DFT results

r2SCAN+rVV10 predicts that AgCuCdGeSe4 [I-4] has a 11 component of the elastic stiffness tensor in Voigt notation of 79.1 GPa, a 12 component of the elastic stiffness tensor in Voigt notation of 56.6 GPa, a 13 component of the elastic stiffness tensor in Voigt notation of 53.8 GPa, a 33 component of the elastic stiffness tensor in Voigt notation of 71.6 GPa, a 44 component of the elastic stiffness tensor in Voigt notation of 25.2 GPa and a 66 component of the elastic stiffness tensor in Voigt notation of 26.0 GPa.

DFT (r2SCAN) gives Cu7Ag [C2/m] a 46 component of the elastic stiffness tensor in Voigt notation of 11.6 GPa.

DFT (r2SCAN) gives CoRuTe4 [P21/c] a 44 component of the elastic stiffness tensor in Voigt notation of 57.8 GPa, a 55 component of the elastic stiffness tensor in Voigt notation of 51.8 GPa, a 66 component of the elastic stiffness tensor in Voigt notation of 50.0 GPa, a 15 component of the elastic stiffness tensor in Voigt notation of -11.1 GPa, a 25 component of the elastic stiffness tensor in Voigt notation of -9.6 GPa and a 35 component of the elastic stiffness tensor in Voigt notation of 16.2 GPa.

DFT (r2SCAN) gives NiIrZn2 [Fm-3m] a 11 component of the elastic stiffness tensor in Voigt notation of 243 GPa, a 12 component of the elastic stiffness tensor in Voigt notation of 178 GPa and a 44 component of the elastic stiffness tensor in Voigt notation of 114 GPa.